* orthorhombic PS₄Sb (C222₁, No. 20): the Bethe-Salpeter equation (on r²SCAN's bands) binding energy of the lowest singlet exciton by the Bethe-Salpeter equation 0.179 eV, separation of the lowest singlet from the first that isn't dark 0.000 meV, height of the lowest singlet exciton above the lowest triplet 49.1 meV
* monoclinic O₇P₄S (Cm, No. 8), gap: G0W0: the Bethe-Salpeter equation (on r²SCAN's bands) binding energy of the lowest singlet exciton by the Bethe-Salpeter equation 1.767 eV, height of the first bright exciton above the lowest singlet 0.000 meV, separation of the lowest singlet from the first that isn't dark 0.000 meV, total oscillator strength of the first bright exciton 0.12 per nm³, best-polarised oscillator strength of the first bright exciton 0.4 per nm³, height of the lowest singlet exciton above the lowest triplet 1064.8 meV
* orthorhombic Br₃CaIn (Cmcm, No. 63): the Bethe-Salpeter equation (on r²SCAN's bands) binding energy of the lowest singlet exciton by the Bethe-Salpeter equation 0.446 eV, separation of the lowest singlet from the first that isn't dark 1 meV, height of the lowest singlet exciton above the lowest triplet 724.4 meV
* orthorhombic O₃SeZn (Pnma, No. 62): the Bethe-Salpeter equation (on r²SCAN's bands) binding energy of the lowest singlet exciton by the Bethe-Salpeter equation 0.639 eV, height of the first bright exciton above the lowest singlet 103 meV, separation of the lowest singlet from the first that isn't dark 103 meV, total oscillator strength of the first bright exciton 0.25 per nm³, best-polarised oscillator strength of the first bright exciton 0.8 per nm³, height of the lowest singlet exciton above the lowest triplet 501.5 meV
* orthorhombic ClCs₂NO₂ (Amm2, No. 38): the Bethe-Salpeter equation (on r²SCAN's bands) binding energy of the lowest singlet exciton by the Bethe-Salpeter equation 4.040 eV, height of the first bright exciton above the lowest singlet 2612 meV, total oscillator strength of the first bright exciton 0.20 per nm³, best-polarised oscillator strength of the first bright exciton 0.6 per nm³, splitting between the lowest singlet and triplet excitons 1105.6 meV
* trigonal AlLuO₆Te (P312, No. 149): the Bethe-Salpeter equation (on r²SCAN's bands) binding energy of the lowest singlet exciton by the Bethe-Salpeter equation 0.952 eV, height of the first bright exciton above the lowest singlet 168 meV, total oscillator strength of the first bright exciton 0.73 per nm³, height of the lowest singlet exciton above the lowest triplet 292.2 meV
* elpasolite (AlF₆K₂Na): the Bethe-Salpeter equation (on r²SCAN's bands) binding energy of the lowest singlet exciton by the Bethe-Salpeter equation 1.730 eV, height of the first bright exciton above the lowest singlet 452 meV, total oscillator strength of the first bright exciton 13.79 per nm³, height of the lowest singlet exciton above the lowest triplet 237.6 meV
* orthorhombic O₃Sb₂ (Pccn, No. 56): the Bethe-Salpeter equation (on r²SCAN's bands) binding energy of the lowest singlet exciton by the Bethe-Salpeter equation 0.209 eV, separation of the lowest singlet from the first that isn't dark 0.000 meV
* Li24(PO3)(PO4)7 (Cm), gap: G0W0: the Bethe-Salpeter equation (on r²SCAN's bands) binding energy of the lowest singlet exciton by the Bethe-Salpeter equation 1.784 eV, total oscillator strength of the first bright exciton 0.36 per nm³, best-polarised oscillator strength of the first bright exciton 1.1 per nm³, height of the lowest singlet exciton above the lowest triplet 1427.0 meV
* monoclinic Ba₂H₅Ir (Cc, No. 9), gap: HSE06: the Bethe-Salpeter equation (on r²SCAN's bands) binding energy of the lowest singlet exciton by the Bethe-Salpeter equation 0.326 eV, height of the first bright exciton above the lowest singlet 118 meV, height of the lowest singlet exciton above the lowest triplet 44.4 meV
* LiNbO3-type LiO₃Ta: the Bethe-Salpeter equation (on r²SCAN's bands) binding energy of the lowest singlet exciton by the Bethe-Salpeter equation 0.718 eV, height of the first bright exciton above the lowest singlet 179 meV, separation of the lowest singlet from the first that isn't dark 45 meV, total oscillator strength of the first bright exciton 1.28 per nm³, best-polarised oscillator strength of the first bright exciton 1.9 per nm³, height of the lowest singlet exciton above the lowest triplet 170.6 meV
* orthorhombic GeLi₂O₃ (Cmc2₁, No. 36): the Bethe-Salpeter equation (on r²SCAN's bands) binding energy of the lowest singlet exciton by the Bethe-Salpeter equation 0.958 eV, height of the first bright exciton above the lowest singlet 0.000 meV, separation of the lowest singlet from the first that isn't dark 0.000 meV, total oscillator strength of the first bright exciton 0.37 per nm³, best-polarised oscillator strength of the first bright exciton 1.1 per nm³, height of the lowest singlet exciton above the lowest triplet 293.7 meV
* tetragonal GaLiO₂ (P-4m2, No. 115): the Bethe-Salpeter equation (on r²SCAN's bands) binding energy of the lowest singlet exciton by the Bethe-Salpeter equation 0.517 eV, height of the first bright exciton above the lowest singlet 0.000 meV, total oscillator strength of the first bright exciton 2.87 per nm³, height of the lowest singlet exciton above the lowest triplet 106.3 meV
* rhombohedral AgO₁₂P₃Ti₂ (R-3c, No. 167), gap: G0W0: the Bethe-Salpeter equation (on r²SCAN's bands) binding energy of the lowest singlet exciton by the Bethe-Salpeter equation 1.025 eV, height of the first bright exciton above the lowest singlet 261 meV, separation of the lowest singlet from the first that isn't dark 50 meV, total oscillator strength of the first bright exciton 0.29 per nm³, best-polarised oscillator strength of the first bright exciton 0.9 per nm³, height of the lowest singlet exciton above the lowest triplet 56.5 meV
* LiHgTa2O6 (R-3): the Bethe-Salpeter equation (on r²SCAN's bands) binding energy of the lowest singlet exciton by the Bethe-Salpeter equation 0.564 eV, separation of the lowest singlet from the first that isn't dark 0.000 meV, height of the lowest singlet exciton above the lowest triplet 1165.4 meV
* hexagonal O₃U (P6₃/mmc, No. 194): the Bethe-Salpeter equation (on r²SCAN's bands) binding energy of the lowest singlet exciton by the Bethe-Salpeter equation 0.253 eV, height of the first bright exciton above the lowest singlet 74 meV, total oscillator strength of the first bright exciton 5.82 per nm³, best-polarised oscillator strength of the first bright exciton 8.7 per nm³, height of the lowest singlet exciton above the lowest triplet 5.7 meV
* rhombohedral F₃H₃KMg₂Na (R32, No. 155): the Bethe-Salpeter equation (on r²SCAN's bands) binding energy of the lowest singlet exciton by the Bethe-Salpeter equation 1.292 eV, height of the lowest singlet exciton above the lowest triplet 501.8 meV
* matlockite-type BaBrF (P4/nmm): the Bethe-Salpeter equation (on r²SCAN's bands) binding energy of the lowest singlet exciton by the Bethe-Salpeter equation 0.625 eV, height of the first bright exciton above the lowest singlet 376 meV, height of the lowest singlet exciton above the lowest triplet 109.7 meV
* trigonal CoCsO₆Ti₂ (P-31m, No. 162): the Bethe-Salpeter equation (on r²SCAN's bands) binding energy of the lowest singlet exciton by the Bethe-Salpeter equation 1.898 eV, height of the first bright exciton above the lowest singlet 1074 meV, separation of the lowest singlet from the first that isn't dark 1074 meV, total oscillator strength of the first bright exciton 0.75 per nm³, best-polarised oscillator strength of the first bright exciton 1.1 per nm³, height of the lowest singlet exciton above the lowest triplet 655.1 meV
* berlinite (AlO₄P): the Bethe-Salpeter equation (on r²SCAN's bands) binding energy of the lowest singlet exciton by the Bethe-Salpeter equation 1.196 eV, height of the first bright exciton above the lowest singlet 1085 meV, separation of the lowest singlet from the first that isn't dark 58 meV, total oscillator strength of the first bright exciton 0.22 per nm³, best-polarised oscillator strength of the first bright exciton 0.7 per nm³, height of the lowest singlet exciton above the lowest triplet 197.8 meV
* Cs2TiO3 (Cmce), gap: G0W0: the Bethe-Salpeter equation (on r²SCAN's bands) binding energy of the lowest singlet exciton by the Bethe-Salpeter equation 1.870 eV, separation of the lowest singlet from the first that isn't dark 0.000 meV, height of the lowest singlet exciton above the lowest triplet 183.2 meV
* Li2CO3 (C2221): the Bethe-Salpeter equation (on r²SCAN's bands) binding energy of the lowest singlet exciton by the Bethe-Salpeter equation 3.818 eV, height of the first bright exciton above the lowest singlet 1673 meV, total oscillator strength of the first bright exciton 0.12 per nm³, best-polarised oscillator strength of the first bright exciton 0.4 per nm³, height of the lowest singlet exciton above the lowest triplet 287.9 meV
* monoclinic Li₃O₂PS₂ (P2₁/c, No. 14), gap: G0W0: the Bethe-Salpeter equation (on r²SCAN's bands) binding energy of the lowest singlet exciton by the Bethe-Salpeter equation 1.127 eV, height of the first bright exciton above the lowest singlet 48 meV, separation of the lowest singlet from the first that isn't dark 19 meV, total oscillator strength of the first bright exciton 0.17 per nm³, best-polarised oscillator strength of the first bright exciton 0.5 per nm³, height of the lowest singlet exciton above the lowest triplet 531.9 meV
* triclinic F₅Hg₂OTa (P1, No. 1): the Bethe-Salpeter equation (on r²SCAN's bands) binding energy of the lowest singlet exciton by the Bethe-Salpeter equation 0.939 eV, height of the first bright exciton above the lowest singlet 0.000 meV, separation of the lowest singlet from the first that isn't dark 0.000 meV, total oscillator strength of the first bright exciton 4.75 per nm³, best-polarised oscillator strength of the first bright exciton 14.2 per nm³, height of the lowest singlet exciton above the lowest triplet 846.4 meV